- BaMgTe2 (I4/mcm): PBE conventional cell volume 539.2 Å³, number of formula units Z 4
- C8H7ClO2Ru (P-1, No. 2): rVV10 conventional cell volume (Z = 2) 438.4 Å³
- LaMgSiAs (P-3m1, No. 164): PBEsol conventional cell volume 180.6 Å³, number of atoms in the cell 8, volume per atom 22.57 Å³
- magnesium gallium silicide (Mg2GaSi) (C2, No. 5): BEEF-vdW unit cell volume (8 atoms) 156.6 Å³
- In3Se2S2 (R-3m): r²SCAN+rVV10 cell volume V (hexagonal axes) 497.7 Å³, number of formula units Z 3, volume per atom 23.70 Å³
- YU2O7 (I4): r2SCAN unit-cell volume 1233 Å³, number of atoms in the cell 100
- Ga4NAs2P (R3m, No. 160): PET-OMat-S (machine-learned potential) unit-cell volume (hexagonal axes) 478.3 Å³, number of formula units Z 3, volume per atom 19.93 Å³
- CuMgScS3 (P63mc): r²SCAN+rVV10 unit cell volume 216.5 Å³, number of atoms in the cell 12